Computed values

RuGaO4 (P21/c)
functional: LAK
remark: other calculations of this phase find no net moment
net magnetic moment: 2.95 μB per formula unit

Ta6V3Co3C2 (Imm2)
functional: DFT-PBE
net magnetic moment: 0.43 μB per formula unit

Fe3P (Pnma)
functional: DFT-PBE
net magnetic moment: 5.58 μB per formula unit

RuNi8 (I4/mmm)
functional: DFT-PBEsol
net magnetic moment: 5.63 μB per formula unit

NdTiTaO6 (Pna21)
functional: r²SCANh
remark: 4f moments left out
net magnetic moment: 0.00 μB per formula unit

AcNpPO2 (Cmcm)
functional: DFT (r2SCAN)
net magnetic moment: 3.0 μB per formula unit

LaIrBe (P4/nmm)
functional: DFT-PBE
net magnetic moment: 0.00 μB per formula unit

SrMgHg2 (Fm-3m)
functional: DFT-PBEsol
net magnetic moment: 0.00 μB per formula unit

Sr2Co2Zn5F18 (P-1)
functional: DFT (r2SCAN)
net magnetic moment: 0.00 μB per formula unit

Mo5CrN6 (C2/m)
functional: r²SCAN+rVV10
remark: another spin order may be lower
net magnetic moment: 3.27 μB per formula unit

Y2Au6Cd (Fmmm)
functional: DFT (r2SCAN)
net magnetic moment: 0.00 μB per formula unit

Co5Ni7 (Cmmm)
functional: DFT (r2SCAN)
net magnetic moment: 14.25 μB per formula unit

Ag3O4 (P21/c)
functional: DFT-PBE
net magnetic moment: 0.00 μB per formula unit

PbTiF6 (Fm-3m)
functional: r²SCAN+U
net magnetic moment: 0.00 μB per formula unit

DyIr2Si2 (I4/mmm)
functional: DFT-PBEsol
remark: other calculations of this phase find no net moment
net magnetic moment: 4.74 μB per formula unit

Ca2TiO3 (P63/mmc)
functional: DFT (r2SCAN)
net magnetic moment: 0.00 μB per formula unit